First-principles data

Ti2VCo [P4/mmm] was studied in DFT-r2SCAN, where its plasma frequency equals 2.25 eV, its Fermi-surface rms average of v_F equals 1.93 ×10⁵ m/s, its ρλ equals 23.4 ×10⁻¹⁶ Ω m², its lowest free-carrier plasma energy equals 1.92 eV, its Drude plasma energy (maximum over directions) equals 2.40 eV and its ρ_0λ along the best axis equals 19.9 ×10⁻¹⁶ Ω m².